Formula & Symmetry & System & Theory & Bulk elastic modulus [GPa] & experiment \\
\hline
cubic perovskite potassium magnesium chloride & - & - & GGA-PBEsol & 35 & - \\
Pb8BeMn8O11(BO3)7 & P1, No. 1 & - & r2SCAN+U & 68 & - \\
PtF4 & Cmce & - & r2SCAN+rVV10 & 55 & - \\
D022 niobium trialuminide & - & - & PET-OMAD-S (machine-learned potential) & 115 & - \\
KNi2Ge2 & I4/mmm, No. 139 & - & r²SCAN & 30 & - \\
AgCuPdSn & Pm, No. 6 & - & PET-OMat-S (machine-learned potential) & 108 & - \\
GdScBi & I4/mmm, No. 139 & - & r²SCAN & 63 & - \\
beta-PdZn & P4/mmm, No. 123 & - & LDA & 191 & - \\
divanadium carbide & Pbcn, No. 60 & - & GGA-PBE & 244 & - \\
UO2Cl & Cmmm, No. 65 & - & r2SCAN+rVV10 & 75 & - \\
InBSb2 & P-4m2, No. 115 & - & PET-OMAD-S (machine-learned potential) & 62 & - \\
Ru2GeSi & P4/mmm, No. 123 & - & GGA-PBEsol & 257 & - \\
Li2B2Se5 & Cmcm, No. 63 & - & GGA-PBE & 15 & - \\
Li4I3Br & Pm-3m, No. 221 & - & GGA-PBEsol & 24 & - \\
rock-salt TaC & Fm-3m & at 4 GPa & GGA-PBEsol & 364 & TaC (Fm-3m) at ambient pressure: bulk modulus 330 GPa (298 K, isothermal) \\
CaPb3 & Pm-3m, No. 221 & - & GGA-PBEsol & 44 & - \\
VCoSi & F-43m, No. 216 & - & GGA-PBEsol & 209 & - \\
BaAu2P4 & Fddd, No. 70 & - & r²SCAN & 46 & - \\
Cd2PI & P-4m2, No. 115 & - & r2SCAN+rVV10 & 40 & - \\
Mg5N2TeCl2 & I4/mmm, No. 139 & - & r2SCAN+rVV10 & 42 & - \\
Cr6CSb2N & Fm-3m, No. 225 & - & GGA-PBE & 151 & - \\
Hg4TeSe3 & P-43m, No. 215 & - & Stillinger-Weber (force field) & 49 & - \\
face-centered cubic palladium & - & - & GGA-PBEsol & 206 & bulk modulus 176 GPa (cast) \\
CsNaBe2F6 & I4/mmm & - & r²SCAN & 30 & - \\
V2CN & R3m, No. 160 & - & r²SCAN & 317 & - \\
FeO(OH) & Pca21 & - & r2SCAN+U & 154 & FeO(OH) (goethite, Pnma): bulk modulus 126 GPa (298 K, second-order Birch-Murnaghan fit, K' fixed at 4, 0-32 GPa, high-pressure X-ray diffraction) \\
cesium auride & Pm-3m, No. 221 & - & AM05 & 14 & - \\
ZrSiC2 & P3m1 & - & PET-MAD-S 1.6 (machine-learned potential) & 160 & - \\
Li2FeP2Se6 & P312, No. 149 & - & PET-OMat-S (machine-learned potential) & 33 & - \\
Y6Se9S2 & Pm, No. 6 & - & r²SCAN & 75 & - \\
Ti2TcAu & Fm-3m, No. 225 & - & r²SCAN & 189 & - \\
Cs2HF & P4/mmm, No. 123 & - & LDA & 22 & - \\